DFT results

Calculations on electrons in Ba₃Ge₆O₁₂N₂ in P3̄ with HSE06 + SOC yield a maximum S²σ/τ at room temperature of 2.6 ×10¹⁰ W/(m K² s), a maximum S²σ/τ at 600 K of 7.2 ×10¹⁰ W/(m K² s) and a maximum S²σ/τ at 900 K of 13 ×10¹⁰ W/(m K² s). With HSE06 + SOC, we obtain for electrons in ZrTi₂Ni₄As₄ in Pm a maximum S²σ/τ at room temperature of 1.5 ×10¹⁰ W/(m K² s), a maximum S²σ/τ at 600 K of 3.9 ×10¹⁰ W/(m K² s) and a maximum S²σ/τ at 900 K of 2.9 ×10¹⁰ W/(m K² s). Calculations on holes in InSbTe3 in R3m with r2SCAN + SOC (remark: The undoped crystal's own electrons and holes change the coefficient by 10 μV/K or more up to 10¹⁹ per cm³ at 300 K, up to 10²⁰ at 600 K and up to 10²⁰ at 900 K, and the second set's often at heavier doping and lower temperature too. Those values, of which some even have their sign reversed, hang on the overlap, and on giving electrons and holes the same relaxation time. r2SCAN can close a real gap. HSE06 gives these bands a gap of 0.12 eV) yield a maximum power factor per unit relaxation time (PF/τ) for Seebeck magnitudes ≥ 100 μV/K at 600 K of 26 ×10¹⁰ W/(m K² s). Calculations on holes in Bi₂Ge₂Se₅ in P3̄m1 with r2SCAN + SOC (remark: The undoped crystal's own electrons and holes change the coefficient by 10 μV/K or more up to 10¹⁹ per cm³ at 600 K and up to 10²⁰ at 900 K, and the second set's often at heavier doping and lower temperature too. Those values hang on the gap, and on giving electrons and holes the same relaxation time. r2SCAN usually makes a gap too narrow. HSE06 gives these bands a gap of 0.39 eV) yield a maximum power factor per unit relaxation time (PF/τ) for Seebeck magnitudes ≥ 100 μV/K at room temperature of 22 ×10¹⁰ W/(m K² s). With r2SCAN + SOC, we obtain for electrons in BaCaMgAs₂ in Cmc2₁ (remark: The undoped crystal's own electrons and holes change the coefficient by 10 μV/K or more up to 10¹⁸ per cm³ at 900 K, and the second set's often at heavier doping and lower temperature too. Those values hang on the gap, and on giving electrons and holes the same relaxation time. r2SCAN usually makes a gap too narrow. HSE06 gives these bands a gap of 1.19 eV) a maximum S²σ/τ at room temperature of 4.3 ×10¹⁰ W/(m K² s), a maximum S²σ/τ at 600 K of 14 ×10¹⁰ W/(m K² s) and a maximum S²σ/τ at 900 K of 29 ×10¹⁰ W/(m K² s). With HSE06 + SOC, we obtain for holes in ordered Sb₂Te₁.₅Se₁.₅ in Cm a maximum S²σ/τ at room temperature of 18 ×10¹⁰ W/(m K² s), a maximum S²σ/τ at 600 K of 39 ×10¹⁰ W/(m K² s) and a maximum S²σ/τ at 900 K of 54 ×10¹⁰ W/(m K² s). Calculations on electrons in CdGa₄Sb₄S in R3m with r2SCAN + SOC (remark: The undoped crystal's own electrons and holes change the coefficient by 10 μV/K or more up to 10¹⁸ per cm³ at 600 K and up to 10¹⁹ at 900 K, and the second set's often at heavier doping and lower temperature too. Those values hang on the gap, and on giving electrons and holes the same relaxation time. r2SCAN usually makes a gap too narrow. HSE06 gives these bands a gap of 0.55 eV) yield a maximum S²σ/τ at 600 K of 19 ×10¹⁰ W/(m K² s) and a maximum S²σ/τ at 900 K of 42 ×10¹⁰ W/(m K² s). With r2SCAN + SOC, we obtain for holes in LiNbO3-type zinc metagermanate a maximum S²σ/τ at room temperature of 19 ×10¹⁰ W/(m K² s), a maximum S²σ/τ at 600 K of 40 ×10¹⁰ W/(m K² s) and a maximum S²σ/τ at 900 K of 51 ×10¹⁰ W/(m K² s).